First-principles data

Nb3Rh (space group Pm-3n) by r2SCAN → single-crystal elastic constant C11 404 GPa, single-crystal elastic constant C12 118 GPa, single-crystal elastic constant C44 70.9 GPa
orthorhombic SrFe3(PO4)3 (space group Imma) by r²SCAN+U → single-crystal elastic constant C44 47.7 GPa, single-crystal elastic constant C55 59.5 GPa, single-crystal elastic constant C66 53.8 GPa
orthorhombic WOF3 (space group P212121) by r²SCAN+U → single-crystal elastic constant C44 36.0 GPa, single-crystal elastic constant C55 40.3 GPa, single-crystal elastic constant C66 24.3 GPa
HoNiGe2 (space group Cmcm) by r2SCAN → single-crystal elastic constant C11 154 GPa, single-crystal elastic constant C12 85.1 GPa, single-crystal elastic constant C13 73.0 GPa, single-crystal elastic constant C22 175 GPa, single-crystal elastic constant C23 115 GPa, single-crystal elastic constant C33 153 GPa
monoclinic Sr3B2S6 (space group C2/c) by r2SCAN → single-crystal elastic constant C44 19.6 GPa, single-crystal elastic constant C55 30.7 GPa, single-crystal elastic constant C66 22.1 GPa, single-crystal elastic constant C15 3.0 GPa, single-crystal elastic constant C25 -6.2 GPa, single-crystal elastic constant C35 -0.2 GPa
anilite Cu7S4 by r2SCAN → single-crystal elastic constant C44 8.8 GPa, single-crystal elastic constant C55 36.2 GPa, single-crystal elastic constant C66 11.5 GPa
LuNb6Cl18 (space group R-3) by r²SCAN+rVV10 → single-crystal elastic constant C15 -3.2 GPa
triclinic C8H5N4NaO4 (space group P-1) by r²SCAN+rVV10 → single-crystal elastic constant C44 16.3 GPa, single-crystal elastic constant C55 8.8 GPa, single-crystal elastic constant C66 5.5 GPa, single-crystal elastic constant C14 -2.7 GPa, single-crystal elastic constant C15 -2.7 GPa, single-crystal elastic constant C16 1.4 GPa